Computed values

formula & symmetry & method & result \\
\hline
monoclinic Ba$_{4}$EuPd$_{3}$O$_{12}$ & C2/m & r²SCAN & states at the Fermi level per eV per atom of its element (Ba 5d) 0.016; states at the Fermi level per eV per atom of its element (Eu 5d) 0.006; states at the Fermi level per eV per atom of its element (Eu 4f) 0.71; states at the Fermi level per eV per atom of its element (Pd 4d) 0.20; states at the Fermi level per eV per atom of its element (O 2p) 0.13 \\
tetragonal Fe$_{4}$Rh$_{4}$Pt$_{5}$ & I4/m & r²SCAN & states at the Fermi level per eV per atom of its element (Fe 3d) 0.56; states at the Fermi level per eV per atom of its element (Rh 4d) 1.04; states at the Fermi level per eV per atom of its element (Pt 5d) 0.47 \\
GdBe13 & Fm-3c & r²SCAN & states at the Fermi level per eV per atom of its element (Gd 5d) 0.57; states at the Fermi level per eV per atom of its element (Gd 4f) 0.018 \\
monoclinic MnRh$_{2}$Te$_{2}$Se$_{2}$ & C2/m & r²SCAN & states at the Fermi level per eV per atom of its element (Mn 3d) 0.033; states at the Fermi level per eV per atom of its element (Rh 4d) 0.067; states at the Fermi level per eV per atom of its element (Te 5s) 0.004; states at the Fermi level per eV per atom of its element (Te 5p) 0.055; states at the Fermi level per eV per atom of its element (Se 4p) 0.086 \\
Ta4CN3 & Pm-3m & r²SCAN & states at the Fermi level per eV per atom of its element (Ta 5d) 0.60; states at the Fermi level per eV per atom of its element (C 2p) 0.16; states at the Fermi level per eV per atom of its element (N 2p) 0.13 \\
tetragonal La$_{2}$Cu$_{4}$Sn$_{3}$Ge & P$\bar{4}$m2 & r²SCAN & states at the Fermi level per eV per atom of its element (La 5d) 0.50; states at the Fermi level per eV per atom of its element (La 4f) 0.095; states at the Fermi level per eV per atom of its element (Cu 3d) 0.12; states at the Fermi level per eV per atom of its element (Sn 5s) 0.032; states at the Fermi level per eV per atom of its element (Sn 5p) 0.39; states at the Fermi level per eV per atom of its element (Ge 4s) 0.062 \\
tetragonal Au$_{4}$GaSnSb$_{2}$ & I4/mmm & r²SCAN & states at the Fermi level per eV per atom of its element (Sb 5p) 0.58 \\
orthorhombic Cr$_{3}$Fe & Cmmm & r²SCAN & states at the Fermi level per eV per atom of its element (Cr 3d) 0.16; states at the Fermi level per eV per atom of its element (Fe 3d) 0.44 \\
tetragonal SrMnPdAs$_{2}$ & I$\bar{4}$m2 & r²SCAN & states at the Fermi level per eV per atom of its element (Sr 4d) 0.19; states at the Fermi level per eV per atom of its element (Mn 3d) 0.36; states at the Fermi level per eV per atom of its element (Pd 4d) 0.36; states at the Fermi level per eV per atom of its element (As 4s) 0.027; states at the Fermi level per eV per atom of its element (As 4p) 0.44 \\
Cu5Au6Zn & P2/m & r²SCAN & states at the Fermi level per eV per atom of its element (Cu 3d) 0.10; states at the Fermi level per eV per atom of its element (Au 5d) 0.089; states at the Fermi level per eV per atom of its element (Zn 3d) 0.006 \\
orthorhombic Sc$_{3}$Ag$_{4}$Si$_{4}$ & Immm & r²SCAN & states at the Fermi level per eV per atom of its element (Sc 3d) 0.79; states at the Fermi level per eV per atom of its element (Ag 4d) 0.065; states at the Fermi level per eV per atom of its element (Si 3p) 0.30 \\
rhombohedral SrPdAgIn & R3m & r²SCAN & states at the Fermi level per eV per atom of its element (Sr 4d) 0.34; states at the Fermi level per eV per atom of its element (Pd 4d) 0.21; states at the Fermi level per eV per atom of its element (Ag 4d) 0.049; states at the Fermi level per eV per atom of its element (In 5s) 0.048; states at the Fermi level per eV per atom of its element (In 5p) 0.88 \\
tetragonal ordered InSb$_{0.5}$As$_{0.5}$ & P$\bar{4}$m2 & r2SCAN+rVV10 & states at the Fermi level per eV per atom of its element (In 5s) 0.00; states at the Fermi level per eV per atom of its element (In 5p) 0.00; states at the Fermi level per eV per atom of its element (Sb 5s) 0.00; states at the Fermi level per eV per atom of its element (Sb 5p) 0.004; states at the Fermi level per eV per atom of its element (As 4s) 0.00; states at the Fermi level per eV per atom of its element (As 4p) 0.003 \\
hexagonal La$_{2}$Mg$_{6}$Zn$_{3}$ & P$\bar{6}$2m & r²SCAN & states at the Fermi level per eV per atom of its element (La 5d) 1.42; states at the Fermi level per eV per atom of its element (La 4f) 0.11; states at the Fermi level per eV per atom of its element (Zn 3d) 0.008 \\
rhombohedral Na$_{4}$LiCe$_{3}$Se$_{8}$ & R$\bar{3}$m & r2SCAN+rVV10 & states at the Fermi level per eV per atom of its element (Ce 5d) 0.007; states at the Fermi level per eV per atom of its element (Ce 4f) 4.74; states at the Fermi level per eV per atom of its element (Se 4p) 0.005 \\
YMg3Pt12 & P4/mmm & r²SCAN & states at the Fermi level per eV per atom of its element (Y 4d) 0.42; states at the Fermi level per eV per atom of its element (Pt 5d) 0.90 \\